Computed values

ceria (CeO2) (space group Fm-3m)
functional: PBE0
bulk modulus: 209 GPa
lab value: bulk modulus 230 GPa (cerianite, powder, isothermal, K' assumed 4, diamond anvil cell XRD)

K₆MnS₄ (space group P6₃mc)
functional: r2SCAN+rVV10
bulk modulus: 26 GPa